| Crystal | Symmetry | Functional | Result |
|---|---|---|---|
| strontium bismuth tantalum oxide (SrBi₂Ta₂O₉) | I4/mmm | r²SCAN | in-plane (ab) electron effective mass 0.34 m0; m_e*[001] 7.6 m0 |
| Sb₄As₂Se₃ | C2/m | r2SCAN+rVV10 | α_s (opaque sample) 40 %; daylight transmittance of a 10 nm film 16 %; width of the energy range where the principal components of Re ε differ in sign 0.18 eV; mean imaginary part of the interband dielectric function from 800 to 2500 nm 44 |
| La₃AlO₆ | Cmc2₁ | r²SCAN | highest phonon frequency ω_max 758 cm⁻¹; highest LO phonon frequency at Γ 758 cm⁻¹; average phonon wavenumber 317 cm⁻¹; θ_D (from mean phonon frequency) 608 K; width of the widest forbidden frequency range between phonon bands 87 cm⁻¹; zero-point energy correction 58.9 meV/atom |
| YVIr2Sb2 | Pmn21 | HSE | calculated band gap 1.12 eV |
| Li2PbGeS3Se | Cc | GGA-PBEsol | hole conductivity effective mass (directional harmonic mean) 0.612 m0; configurational energy relative to the ordered Cm structure containing 50% unlike pairs 0.632 meV/atom |
| PdCu₃Au₇ | P3m1 | r²SCAN | unscreened Drude plasma energy 6.44 eV; lowest of the three principal unscreened plasma energies 5.29 eV; −Re(ε)/Im(ε) at a wavelength of 633 nm 0.74; α_s (opaque sample) 29 %; daylight transmittance of a 10 nm film 34 %; width of the energy range where the principal components of Re ε differ in sign 0.00 eV |
| Rb₄SrNp₃O₁₂ | Im3̄m | r²SCAN | magnetization M 0.00 Bohr magnetons per atom |
| GaGeAsSe | P3m1 | HSE06 + spin-orbit coupling | intrinsic electrical conductivity divided by the relaxation time at 600 K 0.00018 ×10¹⁸ per Ω m s; intrinsic electrical conductivity divided by the relaxation time at 900 K 0.012 ×10¹⁸ per Ω m s |